compound  space group  case  lab value  method  remark  result
(01-12) eta-Hf3N2 surface  -  -  -  DFT (r2SCAN)  -  surface energy 2.47 J/m²
(111) cubic yttrium oxide surface  Ia-3  -  Y2O3 (cubic, Ia-3): mean surface energy 1.66 J/m² (surface enthalpy)  r2SCAN+rVV10  -  surface energy 1.23 J/m²
Sn2SbTe2  R3m  temperature: 300, bands: hse06, carriers: electrons, doping: 19  -  AMSET without the carriers' screening of phonons (r2SCAN's bands fitted to HSE06's, with spin-orbit coupling)  -  Seebeck coefficient with 10¹⁹ electrons per cm³ at 300 K by AMSET -219 μV/K; peak power factor with electrons at 300 K by AMSET 48.1 μW/(cm K²); peak power factor with electrons at 300 K by AMSET along the best axis 50.4 μW/(cm K²); ratio of the best axis's peak power factor with electrons at 300 K by AMSET to the worst axis's at that doping 1.2; peak figure of merit with electrons at 300 K for an assumed lattice 0.85
SrTiPt  P4/nmm  -  -  DFT (r2SCAN)  -  resistivity times mean free path along worst axis 96.1 ×10⁻¹⁶ Ω m²
HfZr4C4  I4/m  -  -  DFT (r2SCAN)  -  elastic constant (C16) 3.9 GPa
tellurium-oxygen glass (33.3 at.% Te and 66.7 at.% O)  -  carbon-on-oxygen substitution, site-averaged  -  hybrid DFT (HSE06)  this method failed its lab check; a learned potential made the glass; the carrier often lies away from the defect  transition level above valence band (+2/+1) 2.45 eV; transition level below conduction band (+2/+1) 1.47 eV; transition level above valence band (+1/0) 1.62 eV; transition level below conduction band (+1/0) 2.30 eV; transition level above valence band (0/-1) 2.77 eV; transition level below conduction band (0/-1) 1.15 eV
barium oxide  P63mc  -  -  DFT (LDA)  -  volume 22.7 Å³ per atom
(130) Sr3P4 surface  Fdd2  outermost layer P, subsurface 3 P, from the bulk band edges  -  r2SCAN+rVV10  -  surface electron affinity 2.80 eV